1. (111) MgWRu2 surface (space group Fm-3m), outermost layer Mg, subsurface Ru and, on the other side, outermost layer Ru, subsurface W: r2SCAN meta-GGA mean surface energy 2.96 J/m², mean tensile surface stress averaged over directions 4.4 N/m
2. (101) Fe5Al2Si surface (space group I4/mmm), outermost layer Al, subsurface Fe and Fe and, on the other side, outermost layer Fe, subsurface Si: r2SCAN meta-GGA mean surface energy 2.17 J/m², mean tensile surface stress averaged over directions 1.3 N/m
3. (210) Cd3BeSe4 surface (space group P-43m), outermost layer Se, subsurface 2 Cd and, on the other side, outermost layer Se, subsurface CdBe: r2SCAN+rVV10 mean surface energy 0.72 J/m², filled surface states above valence top 0.98 eV, mean tensile surface stress averaged over directions 0.2 N/m
4. (001) LaCoC2 surface (space group Cc), outermost layer a half-occupied layer of La, subsurface C and, on the other side, outermost layer a half-occupied layer of La, subsurface Co: r2SCAN meta-GGA mean surface energy 2.10 J/m², mean tensile surface stress averaged over directions 1.2 N/m
5. (11-21) NdCuIn surface (space group P-62m), outermost layer CuIn, subsurface Nd and, on the other side, outermost layer 2 Cu, subsurface 2 Nd: r2SCAN meta-GGA mean surface energy 1.07 J/m², mean tensile surface stress averaged over directions 1.1 N/m
6. (001) SbAs3Se6 surface (space group P21/m), outermost layer Se, subsurface AsSe and, on the other side, outermost layer Se, subsurface As: r2SCAN+rVV10 mean surface energy 0.20 J/m², empty surface states below conduction bottom 0.18 eV, mean tensile surface stress averaged over directions 0.2 N/m
7. (111) C15 GdMg2 surface, outermost layer Gd, subsurface Mg and, on the other side, outermost layer 3 Mg, subsurface Gd: r2SCAN meta-GGA mean surface energy 0.92 J/m², mean tensile surface stress averaged over directions 0.3 N/m
8. (101) RuIrPdPt surface (space group P4mm), outermost layer a half-occupied layer of Ru, subsurface Pt and, on the other side, outermost layer a half-occupied layer of Ru, subsurface Ir: r2SCAN meta-GGA mean surface energy 2.47 J/m², mean tensile surface stress averaged over directions 3.2 N/m
9. (1-11) TiV15O24 surface (space group P1), outermost layer 8 O, subsurface TiV7 and, on the other side, outermost layer 8 O, subsurface 8 V: r2SCAN meta-GGA mean surface energy 1.39 J/m², mean tensile surface stress averaged over directions 0.5 N/m
10. (001) Cu2ZnSnTe2Se2 surface (space group C2), outermost layer a half-occupied layer of Zn, subsurface Te: r2SCAN+rVV10 mean surface energy 0.58 J/m², mean tensile surface stress averaged over directions 0.1 N/m
11. (10-10) LaCo4B surface (space group P6/mmm), outermost layer La2Co2, subsurface CoB and, on the other side, outermost layer CoB, subsurface 4 Co: r2SCAN meta-GGA mean surface energy 1.79 J/m², mean tensile surface stress averaged over directions 1.8 N/m
12. (111) Co2ZnGe surface (space group Fm-3m), outermost layer a half-occupied layer of Co, subsurface Ge and, on the other side, outermost layer a half-occupied layer of Co, subsurface Zn: r2SCAN meta-GGA mean surface energy 1.68 J/m², mean tensile surface stress averaged over directions 3.1 N/m
13. TmCuSi (space group P63/mmc), (0001) surface, ending in CuSi over Tm and, on the other side, ending in Tm over CuSi: r2SCAN meta-GGA mean surface energy 1.91 J/m², mean tensile surface stress averaged over directions 1.7 N/m
14. (101) HoNiB4 surface (space group I4/mmm), outermost layer a half-occupied layer of B, subsurface Ho and, on the other side, outermost layer a half-occupied layer of B, subsurface 4 B: r2SCAN meta-GGA mean surface energy 2.66 J/m², mean tensile surface stress averaged over directions 1.0 N/m
15. UFe4P12 (space group Im-3), (110) surface, ending in half a plane of P over Fe2P2 and, on the other side, ending in half a plane of P over P: r2SCAN meta-GGA mean surface energy 1.82 J/m², filled surface states above valence top 0.13 eV, empty surface states below conduction bottom 0.11 eV, mean tensile surface stress averaged over directions -0.2 N/m
16. (11-21) Y3Mg3AgAu2 surface (space group P-62m), outermost layer 2 Au, subsurface 2 Y and, on the other side, outermost layer MgAg, subsurface Y: r2SCAN meta-GGA mean surface energy 1.07 J/m², mean tensile surface stress averaged over directions 0.5 N/m
17. (101) AgCu2MnSe4 surface (space group I-42m), outermost layer Ag, subsurface Se and, on the other side, outermost layer Se, subsurface Cu: r2SCAN meta-GGA mean surface energy 0.38 J/m², mean tensile surface stress averaged over directions 0.0 N/m
18. Sr2Ti6O13 (space group C2/m), (001) surface, ending in Sr (out of SrTi) over O and, on the other side, ending in O over Ti (out of SrTi) and O: r2SCAN+U mean surface energy 1.09 J/m², empty surface states below conduction bottom 0.40 eV, mean tensile surface stress averaged over directions 0.8 N/m
19. CdZnSn2As4 (space group I-4), (110) surface, ending in As over CdSn and, on the other side, ending in ZnSnAs2 over As: r2SCAN+rVV10 mean surface energy 0.73 J/m², mean tensile surface stress averaged over directions 0.6 N/m
20. (103) ZrTiAs surface (space group I4/mmm), outermost layer Ti, subsurface As and, on the other side, outermost layer As, subsurface Zr: r2SCAN meta-GGA mean surface energy 2.06 J/m², mean tensile surface stress averaged over directions 2.4 N/m
21. (11-20) Y2Fe17C3 surface (space group R-3m), outermost layer 2 Fe, subsurface Fe and, on the other side, outermost layer Y2Fe5C, subsurface 2 Fe: r2SCAN meta-GGA mean surface energy 2.17 J/m², mean tensile surface stress averaged over directions 1.1 N/m
22. (111) B2 ScRh surface, outermost layer Sc, subsurface Rh and, on the other side, outermost layer Rh, subsurface Sc: r2SCAN meta-GGA mean surface energy 2.06 J/m², mean tensile surface stress averaged over directions 2.0 N/m
23. (111) Ca19Ag8N7 surface (space group Fm-3m), outermost layer N, subsurface Ca6Ag3 and, on the other side, outermost layer Ca6Ag3, subsurface 3 N: r2SCAN meta-GGA mean surface energy 0.72 J/m², mean tensile surface stress averaged over directions -0.2 N/m
24. LiIrB (space group Fddd), (010) surface, ending in 2 Li over B and, on the other side, ending in B over 2 Ir: r2SCAN meta-GGA mean surface energy 2.12 J/m², mean tensile surface stress averaged over directions 1.8 N/m
25. (100) Nb2Cr2C3 surface (space group C2/m), outermost layer C, subsurface Nb and, on the other side, outermost layer Nb, subsurface Cr: r2SCAN meta-GGA mean surface energy 3.15 J/m², mean tensile surface stress averaged over directions -0.3 N/m
26. Heusler Pd2TiAl (space group Fm-3m), (111) surface, ending in Ti over Pd and, on the other side, ending in Pd over Al: r2SCAN meta-GGA mean surface energy 1.84 J/m², mean tensile surface stress averaged over directions 2.2 N/m
27. (100) CdSiAs2 surface (space group P-4m2), outermost layer CdAs, subsurface SiAs and, on the other side, outermost layer SiAs, subsurface CdAs: r2SCAN meta-GGA mean surface energy 0.52 J/m², mean tensile surface stress averaged over directions 1.2 N/m
28. (001) CuMnTeO6 surface (space group P42nm), outermost layer CuO2, subsurface TeO2 and, on the other side, outermost layer MnO2, subsurface TeO2: r2SCAN meta-GGA mean surface energy 1.44 J/m², mean tensile surface stress averaged over directions 1.5 N/m
29. YCoC2 (space group Amm2), (011) surface, ending in half a plane of Y over C and, on the other side, ending in half a plane of Y over Co: r2SCAN meta-GGA mean surface energy 2.54 J/m², mean tensile surface stress averaged over directions -0.9 N/m
30. (110) Ti2VAl3 surface (space group Cmmm), outermost layer V, subsurface Al and, on the other side, outermost layer Al, subsurface Ti, Al and Ti: r2SCAN meta-GGA mean surface energy 2.08 J/m², mean tensile surface stress averaged over directions 0.9 N/m
31. Ti8ON7 (space group Fm-3m), (311) surface, ending in ON3 over Ti and, on the other side, ending in Ti over 3 Ti: r2SCAN meta-GGA mean surface energy 2.57 J/m², mean tensile surface stress averaged over directions 1.0 N/m